Calculated properties

PET-OMat-S (machine-learned potential) predicts that tetragonal Ge₂Rh₂Ti [#139] has a ΔHf of -0.41 eV per atom.
GGA-PBEsol predicts that hexagonal Cu₂Ga₃Sr [#191] (constrained to the SrPd₂Ga₃ lattice) has a DOS within ~0.2 eV of EF of 0.303 states/eV per atom, a direction-averaged Drude plasma frequency of 6.065 eV, an intraband plasma energy for polarisation parallel to the basal plane of 6.034 eV, a c-axis Drude plasma frequency of 6.127 eV, a (ρλ)_avg over directions of 12.78 10⁻¹⁶ Ω m² and a (ρλ)_ab of 12.78 10⁻¹⁶ Ω m².
r²SCAN+rVV10 gives monoclinic Np₂PuRb₃S₆ [#12] an unsigned on-site spin magnetic moment (Np, w/ SOC) of 3.51 Bohr magnetons, an unsigned on-site spin magnetic moment (Pu, w/ SOC) of 4.61 Bohr magnetons and a total spin moment (SOC included) of 12.60 μB per formula unit.
PET-OMat-S (machine-learned potential) gives tetragonal CdSb₄Sn₂Zn [#82] a lowest ω_opt(Γ) (< 0 if imaginary) of 36.61 cm-1.